Simulation summary

CaCsH4Rb [I4mm] was studied in r2SCAN+D4, where its volume of the unit cell (14 atoms) equals 308.7 Å³.

Within r²SCAN, AlNaS2 [C2/c] is found to have a volume of the unit cell (16 atoms) of 352.2 Å³ and a volume per atom of 22.01 Å³.

Within GGA-PBEsol, Ag4Au8LaY [P4/mmm] is found to have a cell volume V (Z = 1) of 267.2 Å³.

Within MACE-MPA-0 (machine-learned potential), GeHfN4Sn2 [Cm] is found to have a volume of the unit cell of 250.4 Å³ and a number of formula units Z of 2.

Within PBE+D3(BJ), 1T-Nb2CS2 [P-3m1] is found to have a unit cell volume of 76.75 Å³ and a number of atoms in the cell of 5.

PdSiY [Pnma] was studied in r²SCAN, where its conventional cell volume equals 225.5 Å³, its number of atoms in the cell equals 12 and its volume per atom equals 18.79 Å³.

Within GGA-PBE, Br2SSr2 [Ibam] is found to have a conventional cell volume (Z = 4) of 732.2 Å³.

Within r²SCAN, Si2Ti2V [P4/mbm] is found to have a volume of the unit cell of 144.3 Å³ and a number of atoms in the cell of 10.

Within HSEsol, S3SnTl2 [C2/m] is found to have a volume of the unit cell (24 atoms) of 648.5 Å³.

AlNbZn2 [P4/mmm] was studied in r²SCAN, where its cell volume V (4 atoms) equals 60.08 Å³ and its volume per atom equals 15.02 Å³.

Within r2SCAN+rVV10, IrSc2Te6 [P-3m1] is found to have a unit-cell volume (Z = 1) of 252.1 Å³.

Within GGA-PBEsol, AlGaGe2O7 [Cc] is found to have a cell volume V (Z = 4) of 520.9 Å³ and a volume per atom of 11.84 Å³.

Within GGA-PBEsol, AgGaTe2 [Ima2] is found to have a volume of the conventional unit cell (Z = 8) of 965.6 Å³ and a volume per atom of 30.17 Å³.

Within r2SCAN+rVV10, PtS2Se2Ti [P-3m1] is found to have a volume of the unit cell (Z = 1) of 123.2 Å³ and a volume per atom of 20.53 Å³.

Within r²SCAN, S2Sc2Te [P-3m1] is found to have a unit cell volume of 114.7 Å³ and a number of formula units Z of 1.

Within WC, Ni2Ge [P63/mmc] is found to have a volume of the unit cell (Z = 2) of 69.31 Å³.